1. Ba2AgTeO6 (space group I4/m): r2SCAN average QTAIM charge of Ag 1.05 e, average QTAIM charge of Ba 1.61 e, average QTAIM charge of Te 3.34 e, average QTAIM charge of O -1.27 e
2. TaNb3In (space group C2/m): r2SCAN average QTAIM charge of Ta 0.01 e, average QTAIM charge of Nb 0.17 e, average QTAIM charge of In -0.53 e